According to AM05, α-MgH₂ has a unit cell volume (6 atoms) of 61.10 Å³. At the DFT (r2SCAN) level, BaAg₄Sn₆ (P6̄m2) shows a unit-cell volume (Z = 1) of 276.8 Å³. According to DFT (PBE), La₂ScInO₆ (P2₁/c) has a unit cell volume (20 atoms) of 282.5 Å³. According to hybrid DFT (HSE06), LaAsO₃ (P2₁/m) has a volume of the unit cell (10 atoms) of 141.2 Å³.